| Compound | Space group | Case | Theory | Calculated E$_{gap}$ [eV] |
|---|---|---|---|---|
| K$_{2}$Ni$_{3}$Se$_{4}$ | Fmmm | - | DFT-HSE06 | 1.6 |
| Na$_{2}$PbSiSe$_{4}$ | I-42m | - | DFT-HSE06 | 1.3 |
| Sr$_{3}$Ti$_{2}$O$_{6}$ | I4/mmm | - | DFT-r2SCAN | 0.0 |
| Hf$_{2}$SnS$_{4}$Se$_{2}$ | P-3m1 | sheared by +3.6% between the [0001] and [1-100] axes | HSE06+D3 | 1.2 |
| CaSi7P10 | P1 | - | DFT-HSE06 | 1.6 |
| Be$_{3}$AlN$_{3}$ | P6$_{3}$/mmc | - | DFT-HSE06 | 5.5 |
| Ag$_{2}$CdMnBr$_{6}$ | R3 | - | DFT-HSE06 | 2.8 |
| Pt$_{4}$CuAg$_{3}$Bi$_{8}$ | P-3m1 | - | DFT-PBEsol | 0.0 |
| Ni4IrGa5 | P4/mmm | - | DFT-r2SCAN | 0.0 |
| IrPt$_{2}$Cu | Pmmm | - | DFT (LDA) | 0.0 |
| SnPb3Se3Te | R3m | - | DFT (LDA) | 0.4 |
| MgBiO$_{3}$ | R-3 | - | DFT-HSE06 | 2.0 |
| Zr8O3N2 | C2/m | - | DFT-HSE06 | 0.0 |
| Pd$_{3}$Cu$_{2}$Ge | Cmmm | - | SOGGA | 0.0 |
| Ni3S | C2/m | at 10 GPa | SOGGA | 0.0 |
| Ta2Co2SiGe | Pm | - | DFT-HSE06 | 0.0 |
| Lu$_{4}$AsTe$_{3}$ | Cmmm | under 1.5 GPa pressure | HSE12s | 0.0 |
| Au$_{3}$VSe$_{4}$ | P-43m | - | DFT-HSE06 | 1.3 |
| CdGa2SeS3 | P1 | - | DFT-r2SCAN | 2.5 |
| Au$_{4}$Bi$_{3}$Sb | I4/mmm | - | DFT-PBEsol | 0.0 |
| Ta2WTiC4 | - | (100) film, about 9 Å thick, with Zr for the outermost Ti | DFT-HSE06 | 0.0 |
| Ca2Ga4Si5O18 | Cccm | - | DFT-HSE06 | 6.0 |
| Mg$_{2}$CrV$_{3}$O$_{8}$ | R-3 | - | r2SCAN+U | 1.2 |
| TaW$_{6}$Mo | P4/mmm | - | DFT-HSE06 | 0.0 |